AMSET without the carriers' screening of phonons (r2SCAN's bands fitted to HSE06's, with spin-orbit coupling) predicts that ZrOTe (P4/nmm) has a fraction of hole scattering due to polar phonons in the pure crystal at 600 K of 89 %, an AMSET peak σS² along the most favorable axis divided by σS² along the least favorable axis at equal p-type doping and 600 K of 2.4, a p-type PF_max (AMSET, best axis, 600 K) of 23.1 μW/(cm K²), a σ (p = 10¹⁹ cm⁻³, 600 K, AMSET) of 43 S/cm and a hole drift mobility μ computed using AMSET at a carrier density of 10¹⁹ cm⁻³ and 600 K of 27 cm2/V·s.